Calculated properties

formula & symmetry & functional & unit cell volume [Å³] & number of formula units Z & volume per atom [Å³] \\
\hline
ZrCoGa5 & P4/mmm & DFT-PBEsol & 109.4 & 1 & 15.62 \\